Calculated properties

formula & space group & case & method & remark & result \\
\hline
Cr$_{3}$MnTi$_{2}$ & R$\bar{3}$m, no. 166 & - & r2SCAN & - & Neel temperature 203 K; mean field temperature 243 K; Curie Weiss temperature -173 K; magnon bandwidth 95 meV; fastest magnon speed 47 km/s; slowest magnon speed 35 km/s \\
monoclinic hafnium oxide & - & defect pair of Si substituting for Hf and the F interstitial & PBE0 & the host may rearrange around Si_Hf–F_i(0); Si_Hf–F_i can rearrange into a lower defect; the host may rearrange around F_i(0); F_i can rearrange into a lower defect & binding energy (positive if they attract) (Si_Hf(0) + F_i(0) → Si_Hf–F_i(0)) 0.90 eV \\
B$_{4}$NbTa$_{2}$Ti & Pmm2, no. 25 & - & r2SCAN & - & elastic constant (C11) 558 GPa; elastic constant (C12) 160 GPa; elastic constant (C13) 130 GPa; elastic constant (C22) 510 GPa; elastic constant (C23) 138 GPa; elastic constant (C33) 534 GPa \\
C49 ZrSi$_{2}$(010)/γ-Sr$_{2}$GeSe$_{4}$(100) interface & - & - & r²SCAN+rVV10 with HSE06 band edges & this method failed a lab check: a barrier's change between two metals on one substrate & electron barrier 0.60 eV; hole barrier 2.03 eV \\
S$_{4}$SeSr$_{5}$ & C2/m, no. 12 & Tb substituting for Sr, Wyckoff 4i, at 0.4 0 0.6 in direct coordinates & r²SCAN+rVV10 with HSE06 band edges & further charges may be stable; 4f levels left out & transition level above valence band (+1/0) 3.24 eV; transition level below conduction band (+1/0) 0.05 eV \\
CoCuNSr$_{2}$ & P4/mmm, no. 123 & - & r2SCAN & - & highest NQR line (N) 0.949 MHz \\
Cr$_{2}$K$_{3}$LiO$_{8}$ & P$\bar{3}$m1, no. 164 & - & r²SCAN shifted to the HSE06 gap & - & refractive index at 589 nm (across c) 1.94; refractive index at 589 nm (along c) 1.98 \\
BaCeAsP & F-43m & - & HSE06 & - & calculated band gap 0.95 eV \\
C$_{3}$Cr$_{2}$V$_{2}$ & C2/m, no. 12 & - & r2SCAN & - & nearest neighbours (Cr–C) 1.96 Å; nearest neighbours (V–C) 1.99 Å \\
AgAu$_{2}$Zn$_{4}$ & R$\bar{3}$m, no. 166 & - & r2SCAN & - & elastic constant (C11) 158 GPa; elastic constant (C12) 104 GPa; elastic constant (C13) 76.1 GPa; elastic constant (C33) 149 GPa; elastic constant (C44) 16.2 GPa; elastic constant (C14) -5.2 GPa \\
Ce$_{2}$NiO$_{2}$Se$_{2}$ & P$\bar{4}$m2, no. 115 & - & r2SCAN & - & electrons per atom (filled shells, O 2p) 4.7; band centre from the Fermi level (filled shells, O 2p) -4.33 eV; electrons per atom (filled shells, Se 4p) 4.6; band centre from the Fermi level (filled shells, Se 4p) -3.34 eV \\
Cu2InBS4 & I-4 & - & r2SCAN & - & electron Frohlich coupling 0.311; electron polaron binding 11 meV; electron polaron mass 0.24 m_e; mean longitudinal polar phonon 36 meV \\
Cu$_{3}$KS$_{2}$ & C2/m, no. 12 & - & r2SCAN & - & mean Bader charge (K) 0.81 e; mean Bader charge (Cu) 0.38 e; mean Bader charge (S) -0.97 e \\
FrSm(SeO4)2 & P-3 & - & r2SCAN & 4f levels left out & energy above hull 0.0 meV/atom; density 4.47 g/cm³; formation energy with spin-orbit coupling -1.665 eV/atom \\
AuPSi & R3m, no. 160 & - & HSE06+D3 & - & calculated least direct gap 1.43 eV; density 7.29 g/cm³; energy above competing phases -44 meV/atom \\
GeO$_{5}$SrZr & C2/c, no. 15 & calculated at 300 K & r2SCAN & - & lattice thermal conductivity (a) 2.4 W/(m K); lattice thermal conductivity (b) 1.9 W/(m K); lattice thermal conductivity (c) 2.1 W/(m K) \\
C$_{18}$H$_{18}$O$_{4}$S$_{2}$ & C2, no. 5 & - & HSE06 & - & calculated least direct gap 3.57 eV; calculated band gap with spin-orbit coupling 3.41 eV \\
Np$_{4}$O$_{11}$Sc$_{4}$ & Pm, no. 6 & - & r²SCAN+U & - & electrons per atom (filled shells, Sc 3d) 1.2; band centre from the valence band top (filled shells, Sc 3d) -5.58 eV; electrons per atom (filled shells, Np 6d) 1.3; band centre from the valence band top (filled shells, Np 6d) -5.36 eV; electrons per atom (filled shells, Np 5f) 4.2; band centre from the valence band top (filled shells, Np 5f) -1.40 eV \\
Mo$_{5}$V & Cmmm, no. 65 & - & r2SCAN & - & states at the Fermi level 0.48 per eV per atom \\
Ge$_{2}$Te$_{3}$ & C2, no. 5 & - & HSE06 & - & calculated least direct gap 1.49 eV \\
2H-molybdenum diselenide & - & Se vacancy defect & r²SCAN+rVV10 with HSE06 band edges & The perfect crystal gains by a distortion that a defect or a carrier set off in another calculation, so it is probably unstable at 0 K, and these numbers are for the undistorted form & unpaired electrons (charge 0) 0.00; unpaired electrons (charge -1) 1 \\
InMg$_{7}$ & Fm$\bar{3}$m, no. 225 & Ga substituting for In, 1 of 8 replaced & PBEsol & doubtful & density of states within about 0.4 eV of the Fermi level 0.414 states/eV per atom \\
Rh$_{5}$Ti$_{6}$V & Cmmm, no. 65 & - & r2SCAN & - & states at the Fermi level 0.71 per eV per atom \\
RbY2ThO2N2 & R-3m & (0001) surface, another cut & r²SCAN+rVV10 & - & surface energy 0.88 J/m² \\
KPuSnF6 & P3 & - & r²SCAN+U & - & electrons per atom (filled shells, Sn 5s) 1.7; band centre from the valence band top (filled shells, Sn 5s) -4.78 eV; electrons per atom (filled shells, Sn 5p) 0.8; band centre from the valence band top (filled shells, Sn 5p) -5.75 eV; electrons per atom (filled shells, F 2p) 5.6; band centre from the valence band top (filled shells, F 2p) -5.45 eV \\
Co$_{2}$Fe$_{3}$O$_{24}$P$_{6}$Sb & P1, no. 1 & - & r²SCAN+U & - & elastic constant (C44) 61.3 GPa; elastic constant (C55) 58.3 GPa; elastic constant (C66) 60.8 GPa; elastic constant (C14) 2.2 GPa; elastic constant (C15) -3.8 GPa; elastic constant (C16) -2.6 GPa \\
GdLi$_{4}$O$_{6}$Tc & C2, no. 5 & - & r2SCAN & - & electron mass (at 2° from c) 34 m_e; electron mass (along b) 34 m_e \\
PbZnVO4(OH) & Pnma & - & r2SCAN & - & field gradient Vzz (Pb) 13.6 ×10²¹ V/m²; field gradient's asymmetry (Pb) 0.90; field gradient Vzz (Zn) -7.98 ×10²¹ V/m²; field gradient's asymmetry (Zn) 0.27; quadrupole coupling size (Zn) 23.6 MHz; highest NQR line (Zn) 6.97 MHz \\
Cd$_{6}$S$_{7}$SeSn$_{2}$ & P3m1, no. 156 & - & HSE06 & - & onset of strong absorption (10 per μm) 2.334 eV; reflectance at 589 nm 23.81 %; refractive index at 589 nm 2.900; extinction coefficient at 589 nm 0.131; refractive index at 193 nm 2.091; extinction coefficient at 193 nm 1.636 \\
YbFe2Ge2 & I4/mmm & spins alternating (001) planes & HSE06 & - & net magnetic moment 0.00 μB per atom \\
Co$_{5}$Ir$_{6}$Ni & Immm, no. 71 & - & r2SCAN & - & sizes of spin moments (with spin-orbit coupling, Ni) 0.56 μB \\
Y2PtAu3Al4 & P-4m2 & - & r2SCAN & - & mean Bader basin volume (Y) 16.2 Å³; mean Bader basin volume (Pt) 28.6 Å³; mean Bader basin volume (Au) 33.0 Å³; mean Bader basin volume (Al) 7.9 Å³ \\